First-principles data

* PbVS3 (Cmc21), spins alternating (001) planes: HSE06 (remark: doubtful: it includes the strain energy of another functional's geometry) energy relative to the ferromagnetically initialized configuration 19.52 meV per V atom